Simulation summary

compound & space group & theory & result \\
\hline
S₂SnTa & P6₃/mmc, No. 194 & DFT-PBE & unit-cell volume 170.4 Å³; number of atoms in the cell 8; volume per atom 21.30 Å³ \\
β-lithium gallate & - & SevenNet-0 (machine-learned potential) & cell volume (16 atoms) 179.8 Å³; volume per atom 11.23 Å³ \\